With MACE-MPA-0 (machine-learned potential), we obtain for Ga3P2As (Cm) a unit cell volume (24 atoms) of 524.7 Å³. Calculations on MgZnSe2 (P-4m2) with GGA-PBEsol yield a unit cell volume of 96.69 Å³, a number of formula units Z of 1 and a volume per atom of 24.17 Å³.